Calculated properties

At the r2SCAN+rVV10 level, Ba2GaSnSe5 [Cmc21] shows an energy above hull of 49 meV/atom, a cohesive energy of 4.12 eV/atom, a states at Fermi level of 0.30 per eV per atom, an unenhanced Sommerfeld coefficient of 6.30 mJ/(mol K²), a density of 5.50 g/cm³ and a formation energy with spin-orbit coupling of -1.402 eV/atom. At the r2SCAN level, Fe4Pd15Pt [P4/mmm] shows an energy above hull of 21 meV/atom, a cohesive energy of 4.43 eV/atom, a states at Fermi level of 0.67 per eV per atom, an unenhanced Sommerfeld coefficient of 31.4 mJ/(mol K²), a density of 11.53 g/cm³ and a formation energy with spin-orbit coupling of -0.134 eV/atom. At the r2SCAN level, hexagonal TiMo$_2$GaC$_2$ [P6$_3$/mmc] shows an energy above hull of 0.0 meV/atom, a cohesive energy of 6.16 eV/atom, a states at Fermi level of 0.43 per eV per atom, an unenhanced Sommerfeld coefficient of 6.12 mJ/(mol K²) and a density of 7.68 g/cm³. According to r2SCAN, tetragonal VPd$_9$Cu$_2$ [P4/mmm] has an energy above hull of 25 meV/atom, a cohesive energy of 4.25 eV/atom, a states at Fermi level of 1.05 per eV per atom, an unenhanced Sommerfeld coefficient of 29.6 mJ/(mol K²) and a density of 11.01 g/cm³. At the r2SCAN level, monoclinic BaSr$_4$Ir [C2/c] shows an energy above hull of 54 meV/atom, a cohesive energy of 2.85 eV/atom, a states at Fermi level of 0.58 per eV per atom, an unenhanced Sommerfeld coefficient of 8.22 mJ/(mol K²), a density of 3.76 g/cm³ and a formation energy with spin-orbit coupling of -0.099 eV/atom. According to r2SCAN, CaNb2Ru3 [P4/mmm] has an energy above hull of 9 meV/atom, a cohesive energy of 5.88 eV/atom, a states at Fermi level of 0.32 per eV per atom, an unenhanced Sommerfeld coefficient of 4.56 mJ/(mol K²) and a density of 8.49 g/cm³. According to r2SCAN, hexagonal Sc$_2$Mg$_3$Al$_3$ [P$\bar{6}$m2] has an energy above hull of 105 meV/atom, a cohesive energy of 3.21 eV/atom, a states at Fermi level of 0.57 per eV per atom, an unenhanced Sommerfeld coefficient of 10.72 mJ/(mol K²) and a density of 2.60 g/cm³. At the r2SCAN level, tetragonal ZrIr$_2$Cu [P4/mmm] shows an energy above hull of 55 meV/atom, a cohesive energy of 6.55 eV/atom, a states at Fermi level of 0.81 per eV per atom, an unenhanced Sommerfeld coefficient of 7.60 mJ/(mol K²), a density of 14.89 g/cm³ and a formation energy with spin-orbit coupling of -0.583 eV/atom. According to r2SCAN, Mn4Pd4Pt5 [I4/m] has an energy above hull of 19 meV/atom, a cohesive energy of 4.93 eV/atom, a states at Fermi level of 0.55 per eV per atom, an unenhanced Sommerfeld coefficient of 16.8 mJ/(mol K²), a density of 13.89 g/cm³ and a formation energy with spin-orbit coupling of -0.477 eV/atom. According to r2SCAN, tetragonal Y$_2$CrZnC [P4/mmm] has an energy above hull of 18 meV/atom, a cohesive energy of 4.50 eV/atom, a states at Fermi level of 0.31 per eV per atom, an unenhanced Sommerfeld coefficient of 3.60 mJ/(mol K²) and a density of 5.27 g/cm³. At the r2SCAN level, hexagonal SrZrCu$_4$Al$_2$ [P$\bar{6}$m2] shows an energy above hull of 79 meV/atom, a cohesive energy of 4.04 eV/atom, a states at Fermi level of 0.37 per eV per atom, an unenhanced Sommerfeld coefficient of 6.88 mJ/(mol K²) and a density of 5.66 g/cm³. According to r2SCAN, orthorhombic SrCu$_6$Zn$_6$ [Immm] has an energy above hull of 47 meV/atom, a cohesive energy of 2.73 eV/atom, a states at Fermi level of 0.33 per eV per atom, an unenhanced Sommerfeld coefficient of 10.0 mJ/(mol K²) and a density of 7.59 g/cm³.